Simulation summary

Crystal  Symmetry  System  Theory  589 nm refractive index with excitonic contributions included  observed
HgI  No. 139  -  G0W0+BSE  3.145  -
MgGeO3 ilmenite  -  -1% uniaxial strain along [0001]  HSE06+BSE  1.923  unstrained MgGeO3 (phase not stated): refractive index = 1.759 (at 589 nm, greatest principal value)
ScAlN2  No. 12  -  HSE06+BSE  2.851  -
zincblende BP  -  -2.4% uniaxial strain along [001]  HSE06+BSE  3.221  unstrained BP (F-43m): refractive index = 3
Mg2RuH6  No. 225  -1% uniaxial strain along [111]  HSE06+BSE  2.409  -
FrK3I4  No. 65  -  HSE06+BSE  1.931  -
LaAlO3  No. 11  -  HSE06+BSE  1.933  LaAlO3 (phase not stated): refractive index = 4.98 (at 299792 nm, at 1 THz)
BaRaPb2F8  No. 123  -  HSE06+BSE  1.845  -